SOGGA predicts that Ti2SSe3 (space group Pmm2) (remark: doubtful: it includes the strain energy of another functional's geometry) has a formation energy of -1.01 eV per atom.
DFT (PBEsol) gives the (100) surface of Ca2 O4 Sn1 (space group Pbam) (thickness t = 8.6 Å) a surface energy of 1.62 J/m².
r2SCAN meta-GGA predicts that Al1 Cu3 (space group I4/mmm) has a density of 7.50 g/cm³, an energy above competing phases of 2 meV/atom, a cohesive energy of 4.02 eV/atom and a states at Fermi level of 0.31 per eV per atom.
r²SCAN+U predicts that Cr1 O8 P2 Sr1 Zn1 (space group P-1) has a shear modulus of 42.5 GPa, a Young's modulus of 110 GPa, a Poisson ratio of 0.29, a density of 4.22 g/cm³, a hydrostatic bulk modulus of 84.6 GPa and a universal anisotropy index of 0.98.
r²SCAN+rVV10 gives a film of tetragonal TlInTe2(100) on trigonal CaCd2P2(0001) a work of separation of 0.365 J/m², a shortest distance across of 2.95 Å and an interface dipole of 0.231 eV.
r2SCAN meta-GGA gives Mg2 O7 P1 V1 (space group Cm) (remark: signs depend on the cell's orientation) a piezoelectric stress coefficient (e31) of -0.41 C/m², a piezoelectric stress coefficient (e32) of 0.02 C/m², a piezoelectric stress coefficient (e33) of 0.21 C/m² and a piezoelectric stress coefficient (e35) of 0.25 C/m².
r2SCAN meta-GGA gives Mg1 Sc1 Si1 (space group I4/mmm) an electrons outside the atoms per formula unit of 0.33.
r²SCAN+rVV10 gives PdF2 (space group P21/c) a mean Bader basin volume (Pd) of 16.2 Å³ and a mean Bader basin volume (F) of 12.0 Å³.
r²SCAN+U shifted to the HSE06 gap predicts that Cr1 O8 Rb1 W2 (space group P-3m1) has a refractive index at long wavelengths of 1.81, an electronic permittivity of 3.28, a refractive index at 589 nm of 1.85, a birefringence at long wavelengths of 0.011, a birefringence at 589 nm of 0.008 and a Abbe number of 34.
r2SCAN meta-GGA predicts that Ga1 Mo1 O6 Sb1 (space group P42nm) has an energy above hull of 60 meV/atom, a cohesive energy of 4.97 eV/atom, a density of 6.42 g/cm³ and a formation energy with spin-orbit coupling of -1.847 eV/atom.
r2SCAN meta-GGA predicts that BaCaFeN2 (space group C2/m) has an elastic constant (C11) of 126 GPa, an elastic constant (C12) of 33.2 GPa, an elastic constant (C13) of 26.7 GPa, an elastic constant (C22) of 111 GPa, an elastic constant (C23) of 51.9 GPa and an elastic constant (C33) of 71.3 GPa.
r2SCAN meta-GGA gives As2 Fr1 Nb1 O8 (space group C2/m) an electron effective mass of 1.20 electron masses.
rVV10 gives C26H8Cl2F14N2O4 (space group P-1) a lowest optical phonon at the zone centre (negative if imaginary) of 41.15 cm⁻¹.
r²SCAN with HSE06 band edges predicts that Mg on In's site in In7GaO12 (space group C2/c) (site 4a at 0 0 0) (remark: further charges may be stable) has a transition level above valence band (0/-1) of 0.82 eV and a transition level below conduction band (0/-1) of 1.84 eV.
r2SCAN meta-GGA gives B1 H1 K1 O9 P2 Sc1 (space group P-1) a strongest infrared line of 968 cm-1, a strongest infrared line's intensity of 1665 km/mol, a total infrared intensity of 12722 km/mol and a highest polar longitudinal frequency of 3697 cm-1.
r²SCAN+rVV10 predicts that the (10-2) surface of C14H20CuN4O12Zn (space group P-1) (a half-occupied layer of H4O2 termination above HO) has a tensile surface stress averaged over directions of 0.2 N/m.